Computed values

* Ir2MgAl (space group P4/mmm): PET-OMat-S (machine-learned potential) conventional cell volume 57.55 Å³, number of formula units Z 1